Calculated properties

r²SCAN+rVV10 gives BaYGaS4 [P21/m] a number of 5p electrons per barium atom in filled states of 6.0, a normalized first moment of the occupied Ba 5p projected density of states about the VBM of -12.49 eV, a number of 4d electrons per yttrium atom in filled states of 1.7, a number of 4s electrons per gallium atom in filled states of 0.9, a normalized first moment of the occupied Ga 4s projected density of states about the VBM of -8.18 eV and a number of 4p electrons per gallium atom in filled states of 1.8.
r2SCAN predicts that Ti11Ir4Ga9 [Cmmm] has a number of 3d electrons per titanium atom in filled states of 2.9, a barycentre of the filled part of the Ti 3d band referenced to the Fermi energy of -2.12 eV, a number of 5d electrons per iridium atom in filled states of 7.9, a barycentre of the filled part of the Ir 5d band referenced to the Fermi energy of -3.78 eV, a number of 4s electrons per gallium atom in filled states of 1.2 and a barycentre of the filled part of the Ga 4s band referenced to the Fermi energy of -7.05 eV.